| crystal | space group | functional | remark | total magnetic moment [μB per formula unit] |
|---|---|---|---|---|
| BaSrCoMnO5 | Pmmm | LDA+U | another spin order may be lower | 6.03 |
| SnOsSc2 | Fm-3m, no. 225 | DFT (r2SCAN) | - | 0.00 |
| SrBa3O4 | R-3m, no. 166 | DFT (r2SCAN) | - | 0.00 |
| BiMoTaHf | I4/mmm, no. 139 | DFT (PBEsol) | - | 0.00 |
| Bi4CaO9 | P-3, no. 147 | r2SCAN+rVV10 | - | 0.00 |
| Ta7MoSi16 | P222 | DFT (r2SCAN) | - | 0.00 |
| GaMn3 | Fm-3m, no. 225 | DFT (r2SCAN) | - | 3.8 |
| AcKSiS4 | Ama2, no. 40 | HSEsol | - | 0.00 |
| awaruite (FeNi3) | - | DFT (PBEsol) | - | 4.71 |
| Mn2Tl14O9 | P3, no. 143 | PBE+U | - | 0.00 |
| Ga3Ge4P3 | Imm2, no. 44 | DFT (r2SCAN) | - | 0.00 |
| TaTi2SiB2 | Cmcm, no. 63 | DFT (r2SCAN) | - | 0.00 |
| Bi2PtK2 | Cmcm, no. 63 | r2SCAN+rVV10 | - | 0.00 |
| Ga2HgSe3 | P2_1/m, no. 11 | DFT (r2SCAN) | - | 0.00 |
| Cu2CoGeS4 | I-42m | DFT (r2SCAN) | - | 0.00 |
| ZnMg3Li | Cmcm, no. 63 | DFT (r2SCAN) | - | 0.00 |
| FePb3As8O24 | P2/m, no. 10 | r2SCAN+U+rVV10 | the magnetic order is undecided | 4.00 |
| TiTa2C2 | R-3m | r2SCAN+rVV10 | - | 0.00 |
| Co3EuO6 | C2/m, no. 12 | r2SCAN+U | - | 6.0 |
| Ca6Au2Si9 | Fmmm | DFT (r2SCAN) | - | 0.00 |
| Fe2B3 | P6_3/mmc, no. 194 | DFT (r2SCAN) | the magnetic order is undecided | 0.00 |
| stannite Ag2CdGeSe4 | I-42m | DFT (r2SCAN) | - | 0.00 |
| Sn2NiFe | P6/mmm, no. 191 | PW91 | another spin order may be lower | 1.96 |
| VTaTe5Se3 | P1, no. 1 | DFT (PBE) | another spin order may be lower | 0.65 |
| Ca4GeSe5 | I4, no. 79 | r2SCAN+rVV10 | - | 0.00 |
| Li2SO4 | Fddd, no. 70 | DFT (r2SCAN) | - | 0.00 |
| Bi2CoTi4 | I4/mcm, no. 140 | DFT (r2SCAN) | the magnetic order is undecided | 0.00 |
| LaSrNaBr6 | P3, no. 143 | r2SCAN+rVV10 | - | 0.00 |
| BeCo2Si | Fm-3m, no. 225 | DFT (r2SCAN) | - | 0.00 |
| AlNiCrTi | F-43m, no. 216 | r2SCAN+rVV10 | another spin order may be lower | 5.07 |
| V8Rb2O17 | C2/m, no. 12 | DFT (r2SCAN) | another spin order may be lower | 7.99 |
| IrZr2 | I4/mcm, no. 140 | DFT (r2SCAN) | - | 0.00 |